HSEsol run on Ni2PdSn (space group P63/mmc) finished: unit cell volume (Z = 2) = 111.1 Å³
PBE run on MnNi5Sb2 (space group P4/nmm) finished: unit cell volume (16 atoms) = 223.2 Å³, volume per atom = 13.95 Å³